Calculated properties

At the rev-vdW-DF2 level, Na2LaBiS4 (space group I-4m2, no. 119) shows a cell volume V of 385.9 Å³ and a number of formula units Z of 2.